Calculated properties

| formula | symmetry | method | cell volume (hexagonal axes, 12 atoms) [Å³] | volume per atom [Å³] |
|---|---|---|---|---|
| Cd1 Hg1 S1 Te1 | R3m, rhombohedral | optB88-vdW | 382.1 | 31.84 |